Computed values

Q: What does r2SCAN+D3(BJ) give for HfZrTi$_{2}$Te$_{8}$ (P2/m) (2/2 superlattice)?
A: The formation energy from the elements is -0.92 eV atom⁻¹.

Task: estimate the r2SCAN+D3(BJ) result for MoWSSe$_{3}$ (C2/m, no. 12).
Answer: formation energy from the elements -0.77 eV atom⁻¹

Q: What does MACE-MPA-0 (machine-learned potential) give for MgPbSrO$_{2}$ICl (Cm, no. 8)?
A: The formation energy from the elements is -2.02 eV atom⁻¹.

Task: estimate the r²SCAN result for Sr2LaPd4Sn3 (P-4m2).
Answer: formation energy from the elements -0.79 eV atom⁻¹